Calculated properties

| formula | space group | method | result |
|---|---|---|---|
| C<sub>12</sub>H<sub>22</sub>CdN<sub>4</sub>O<sub>14</sub> | P-1, no. 2 | r2SCAN+rVV10 | energy above hull 100 meV/atom; cohesive energy 4.60 eV/atom; density 1.98 g/cm³ |
| Li6CuB4O10 | P-1, no. 2 | r²SCAN | energy above hull 11 meV/atom; cohesive energy 5.50 eV/atom; density 2.58 g/cm³ |
| TlZnCrSe<sub>3</sub> | P2<sub>1</sub>/m, no. 11 | r²SCAN | energy above hull 48 meV/atom; cohesive energy 3.16 eV/atom; density 6.30 g/cm³; formation energy with spin-orbit coupling -0.692 eV/atom |
| Y<sub>2</sub>(CN<sub>2</sub>)NBr | Cmmm, no. 65 | r²SCAN | energy above hull 0.0 meV/atom; cohesive energy 6.00 eV/atom; density 4.59 g/cm³ |
| Cs<sub>2</sub>Cu<sub>2</sub>SeS | Amm2, no. 38 | r2SCAN+rVV10 | energy above hull 2 meV/atom; cohesive energy 3.46 eV/atom; density 4.09 g/cm³ |
| CsNpV<sub>2</sub>O<sub>8</sub> | C2/m, no. 12 | r²SCAN | energy above hull 10 meV/atom; cohesive energy 5.86 eV/atom; density 4.13 g/cm³; formation energy with spin-orbit coupling -2.776 eV/atom |
| LiCe2CuO2Te2 | P-4m2 | r²SCAN | energy above hull 9 meV/atom; cohesive energy 5.19 eV/atom; density 6.48 g/cm³; formation energy with spin-orbit coupling -2.231 eV/atom |
| C<sub>14</sub>H<sub>8</sub>O<sub>2</sub>N<sub>2</sub>Br<sub>2</sub> | P-1, no. 2 | r2SCAN+rVV10 | energy above hull 276 meV/atom; cohesive energy 5.30 eV/atom; density 2.18 g/cm³ |